DFT results

Crystal & Symmetry & Theory & Result \\
\hline
SbAsP$_6$ & R3 & HSE06 hybrid DFT & crystal density 3.682 g/cm³; mean distance to the closest neighbouring atom 2.279 Å; a-axis lattice constant 8.147 Å; unit-cell edge length c 9.004 Å; average distance between As and its 3 nearest neighbours 2.377 Å; average distance between Sb and its 3 nearest neighbours 2.575 Å \\
W$_4$MgCa$_3$O$_{16}$ & C2 & r2SCAN meta-GGA & crystal density 6.289 g/cm³; mean distance to the closest neighbouring atom 1.910 Å; a-axis lattice constant 10.08 Å; lattice parameter b 11.64 Å; unit-cell edge length c 7.022 Å; β (conventional cell) 133.2 degrees \\
VRb$_3$F$_6$ & C2/m & r2SCAN+U & crystal density 3.78 g/cm³ \\
SnGa$_2$ZnP$_4$ & I$\bar{4}$2m & r2SCAN meta-GGA & crystal density 4.34 g/cm³; decomposition energy ΔE$_d$ (compound minus competing phases) 7 meV per atom; E$_{coh}$ 3.39 eV per atom \\